crystal, space group, functional, result
In₂Al₃As₅, "Imm2, orthorhombic", PET-MAD-S 1.6 (machine-learned potential), unit-cell volume (20 atoms) 499.0 Å³; volume per atom 24.95 Å³
NiAu₂Zn, "P4/mmm, tetragonal", DFT-PBEsol, conventional cell volume 57.51 Å³; number of atoms in the cell 4; volume per atom 14.38 Å³
Cd₅S₃Se₂, "R3m, rhombohedral", PET-MAD-S 1.6 (machine-learned potential), "volume of the conventional unit cell (hexagonal axes, 30 atoms) 800.4 Å³"
alpha-quartz SiO₂, -, DFT-PBEsol, cell volume (9 atoms) 116.1 Å³
BaTiRhP₂, "I4̄m2, tetragonal", DFT-PBEsol, unit cell volume 200.2 Å³; number of formula units Z 2
Cs₂Cd₂F₄BrCl, "I4mm, tetragonal", WC, unit cell volume (Z = 2) 505.1 Å³; volume per atom 25.26 Å³
Mo₃PN₄, "P3m1, trigonal", r2SCAN+rVV10, unit-cell volume 836.0 Å³; number of atoms in the cell 80
LiBH4, F-43m, r2SCAN+rVV10, cell volume (24 atoms) 184.1 Å³; volume per atom 7.670 Å³
Tl₄As₃Bi, "P4̄3m, cubic", DFT (LDA), conventional cell volume (Z = 1) 250.7 Å³
InGa₃P₃As, "Amm2, orthorhombic", GFN1-xTB (tight binding), unit cell volume (16 atoms) 374.0 Å³
ScNiSn, P-62m, DFT-PBEsol, unit-cell volume 154.6 Å³; number of formula units Z 3; volume per atom 17.17 Å³
Sr₂Zr₂P₃Cl₃, "Amm2, orthorhombic", DFT-PBE, unit-cell volume (Z = 2) 502.2 Å³
Rh₆PbGe, "P6̄m2, hexagonal", DFT-PBE, unit-cell volume (Z = 1) 122.2 Å³
NaInSe₂, "R3̄m, rhombohedral", r2SCAN+D3, "unit cell volume (hexagonal axes, Z = 3) 282.1 Å³"
InAl₃P₂As₂, "Cm, monoclinic", MACE-MPA-0 (machine-learned potential), unit cell volume 372.6 Å³; number of formula units Z 2; volume per atom 23.29 Å³
Ba₄ICl₇, "Pm, monoclinic", PBE+D3(BJ), volume of the conventional unit cell 363.6 Å³; number of formula units Z 1
zinc blende SiC, -, PET-MAD-S 1.6 (machine-learned potential), cell volume V (Z = 4) 82.76 Å³; volume per atom 10.34 Å³
HfTaInAl, P4mm, HSEsol, volume of the conventional unit cell (4 atoms) 73.67 Å³; volume per atom 18.42 Å³
Sr₂SnZrO₆, "P4/mmm, tetragonal", MACE-MPA-0 (machine-learned potential), volume of the unit cell (Z = 1) 143.1 Å³; volume per atom 14.31 Å³
Ti2SiGe3, C2, DFT-PBEsol, volume of the unit cell 180.8 Å³; number of formula units Z 2
Si(NH₃)₂F₄, "P2₁/c, monoclinic", r2SCAN+rVV10, volume of the unit cell 222.8 Å³; number of atoms in the cell 26
LaYSb, "P4/nmm, tetragonal", DFT-r2SCAN, unit cell volume 188.6 Å³; number of formula units Z 2
polar orthorhombic ZrO₂, -, rigid-ion Morse (force field), volume of the unit cell (Z = 4) 137.0 Å³; volume per atom 11.41 Å³
Ti2MoRu, Fm-3m, vdW-DF3-opt1, unit cell volume 235.9 Å³; number of formula units Z 4